First-principles data

Compound, Space group, Functional, Result
Rb6AuH3Cl2, C2/m, r2SCAN+rVV10, Rb–H nearest-neighbor distance 2.99 Å; Rb–Cl nearest-neighbor distance 3.25 Å; Rb–Au nearest-neighbor distance 3.33 Å
Ni₄Mg₃Ge₄, "Immm, No. 71", r2SCAN, Ni–Ge nearest-neighbor distance 2.35 Å; Mg–Ge nearest-neighbor distance 2.70 Å
Fe₂Na₄K₂O₅, "P4₂/mnm, No. 136", r2SCAN+U, Fe–O nearest-neighbor distance 1.84 Å; Na–O nearest-neighbor distance 2.24 Å; K–O nearest-neighbor distance 2.79 Å
Ga₃RuV₁₂, "Pmmm, No. 47", r2SCAN, smallest vanadium–vanadium separation d_min 2.26 Å; V–Ru nearest-neighbor distance 2.62 Å; V–Ga nearest-neighbor distance 2.64 Å
AlTi2Te4, C2/m, r2SCAN, Ti–Te nearest-neighbor distance 2.76 Å; Al–Te nearest-neighbor distance 2.77 Å
Cu₄MgCa, "F4̄3m, No. 216", r2SCAN, smallest copper–copper separation d_min 2.52 Å; Ca–Cu nearest-neighbor distance 2.98 Å; Mg–Cu nearest-neighbor distance 2.98 Å
Al₉IrSr, "P6₃/mmc, No. 194", r2SCAN, Ir–Al nearest-neighbor distance 2.53 Å; Sr–Al nearest-neighbor distance 3.37 Å
Pd₃TiSr₂Sb₄, "P4̄m2, No. 115", r2SCAN, Pd–Sb nearest-neighbor distance 2.70 Å; Ti–Sb nearest-neighbor distance 2.75 Å; Sr–Pd nearest-neighbor distance 3.47 Å
Sn₄NiCoY₂, "Pm, No. 6", r2SCAN, Ni–Sn nearest-neighbor distance 2.45 Å; Co–Sn nearest-neighbor distance 2.47 Å; Y–Sn nearest-neighbor distance 3.15 Å
AuK₂RbO₂, "Pnnm, No. 58", r2SCAN, Au–O nearest-neighbor distance 2.01 Å; K–O nearest-neighbor distance 2.54 Å; Rb–O nearest-neighbor distance 2.99 Å
K₂MgSe₂O₆, "R3̄m, No. 166", r2SCAN, Se–O nearest-neighbor distance 1.70 Å; Mg–O nearest-neighbor distance 2.13 Å; K–O nearest-neighbor distance 2.78 Å
Ga₂Pt₄Sr, "P4₂/mnm, No. 136", r2SCAN, Pt–Ga nearest-neighbor distance 2.55 Å; Sr–Ga nearest-neighbor distance 3.05 Å
GaRh₂Y₅, "I4/mcm, No. 140", r2SCAN, Y–Rh nearest-neighbor distance 2.87 Å; Y–Ga nearest-neighbor distance 3.22 Å
LiTaCl6, P-31m, r2SCAN+rVV10, Ta–Cl nearest-neighbor distance 2.36 Å; Li–Cl nearest-neighbor distance 2.52 Å
Sn₄Ag₃MgLa₂, "P4̄m2, No. 115", r2SCAN, Ag–Sn nearest-neighbor distance 2.66 Å; Mg–Sn nearest-neighbor distance 2.85 Å; La–Sn nearest-neighbor distance 3.49 Å
Sc4Si3, I-43d, r2SCAN, Sc–Si nearest-neighbor distance 2.71 Å